With GGA-PBEsol, we obtain for La4Ni2InB6 [R-3m] a conventional cell volume (hexagonal axes) of 599.0 Å³, a number of formula units Z of 3 and a volume per atom of 15.36 Å³.